At the HSE06 hybrid DFT level, W₃Ru₂C₂N₃ (P-6m2) (remark: doubtful) shows a unit cell volume of 100.4 Å³ and a number of atoms in the cell of 10.

At the r2SCAN meta-GGA level, Ni₂GdCaP₂ (P6₃/mmc) shows a cell volume (12 atoms) of 210.0 Å³ and a volume per atom of 17.50 Å³.

According to r2SCAN meta-GGA, WPd9Zn2 (P4/mmm) has a cell volume (Z = 1) of 175.9 Å³ and a volume per atom of 14.66 Å³.

According to r2SCAN+U, Li4CrAsO6 (C2) has a conventional cell volume of 203.0 Å³ and a number of atoms in the cell of 24.